Within r2SCAN+rVV10 with HSE06 band edges, Bi vacancy in BiInTeS2 (P21/m) (remark: further charges may be stable) is found to have a (+3/+1) CTL above the VBM of 0.47 eV, a (+3/+1) CTL below the CBM of 1.14 eV, a (+1/−1) CTL above the VBM of 0.69 eV, a (+1/−1) CTL below the CBM of 0.92 eV, a (−1/−3) CTL above the VBM of 0.84 eV and a (−1/−3) CTL below the CBM of 0.77 eV.